DFT results

Calculations on WCr2Si6 (space group C222) with r²SCAN yield a band-gap shift per unit pressure of -0.1 meV/GPa, a computed slope of Eg versus the natural logarithm of volume of 0.02 eV, a computed logarithmic volume derivative of the minimum direct bandgap of -1.22 eV and a hydrostatic bulk modulus of 220 GPa.
With r2SCAN+rVV10, we obtain for HgGa4As4Se (space group R3m) a band-gap shift per unit pressure of 88.2 meV/GPa, a computed slope of Eg versus the natural logarithm of volume of -6.17 eV, a computed logarithmic volume derivative of the minimum direct bandgap of -6.17 eV and a hydrostatic bulk modulus of 70.0 GPa.
With r²SCAN, we obtain for Sr2ZnO3 (space group Pnma) a band-gap shift per unit pressure of 56.0 meV/GPa, a computed slope of Eg versus the natural logarithm of volume of -5.38 eV, a computed logarithmic volume derivative of the minimum direct bandgap of -5.38 eV and a hydrostatic bulk modulus of 96.1 GPa.
Calculations on Ca2AgRh3O8 (space group R3m) with r²SCAN yield a band-gap shift per unit pressure of -7.6 meV/GPa, a computed slope of Eg versus the natural logarithm of volume of 1.07 eV, a computed logarithmic volume derivative of the minimum direct bandgap of 0.67 eV, a logarithmic volume derivative of the magnetic moment of 3.12 and a hydrostatic bulk modulus of 140 GPa.
With r²SCAN, we obtain for chalcopyrite ZnGeAs2 a band-gap shift per unit pressure of 92.6 meV/GPa, a computed slope of Eg versus the natural logarithm of volume of -6.47 eV, a computed logarithmic volume derivative of the minimum direct bandgap of -6.47 eV and a hydrostatic bulk modulus of 69.9 GPa. As measured, it has a pressure slope of the gap of 97 meV/GPa (direct gap).
With r2SCAN+rVV10, we obtain for CuMoTeO6 (space group P2_12_12) a band-gap shift per unit pressure of -8.3 meV/GPa, a computed slope of Eg versus the natural logarithm of volume of 0.50 eV, a computed logarithmic volume derivative of the minimum direct bandgap of -0.04 eV, a logarithmic volume derivative of the magnetic moment of 0.02 and a hydrostatic bulk modulus of 60.1 GPa.
With r²SCAN, we obtain for Y6MnSn2S14 (space group P3) a band-gap shift per unit pressure of 8.1 meV/GPa, a computed slope of Eg versus the natural logarithm of volume of -0.52 eV, a computed logarithmic volume derivative of the minimum direct bandgap of -0.49 eV, a logarithmic volume derivative of the magnetic moment of 0.01 and a hydrostatic bulk modulus of 64.2 GPa.
Calculations on MgCdTeSe (space group R3m) with r2SCAN+rVV10 yield a band-gap shift per unit pressure of 44.5 meV/GPa, a computed slope of Eg versus the natural logarithm of volume of -1.99 eV, a computed logarithmic volume derivative of the minimum direct bandgap of -1.99 eV and a hydrostatic bulk modulus of 44.6 GPa.
Calculations on CsLiBr2 (space group P4/nmm) with r2SCAN+rVV10 yield a band-gap shift per unit pressure of 187 meV/GPa, a computed slope of Eg versus the natural logarithm of volume of -3.38 eV, a computed logarithmic volume derivative of the minimum direct bandgap of -3.51 eV and a hydrostatic bulk modulus of 18.0 GPa.
Calculations on MgSb4Te7 (space group P-3m1) with r2SCAN+rVV10 yield a band-gap shift per unit pressure of -115 meV/GPa, a computed slope of Eg versus the natural logarithm of volume of 3.49 eV, a computed logarithmic volume derivative of the minimum direct bandgap of 3.49 eV and a hydrostatic bulk modulus of 30.3 GPa.
Calculations on Gd4Al4O11 (space group Pm) with r²SCAN yield a band-gap shift per unit pressure of 6.1 meV/GPa, a computed slope of Eg versus the natural logarithm of volume of -1.10 eV, a computed logarithmic volume derivative of the minimum direct bandgap of -1.04 eV, a logarithmic volume derivative of the magnetic moment of 0.02 and a hydrostatic bulk modulus of 180 GPa.
Calculations on Ag3Bi3TiS8 (space group R-3m) with r²SCAN yield a band-gap shift per unit pressure of -53.0 meV/GPa, a computed slope of Eg versus the natural logarithm of volume of 3.13 eV, a computed logarithmic volume derivative of the minimum direct bandgap of 3.12 eV and a hydrostatic bulk modulus of 59.0 GPa.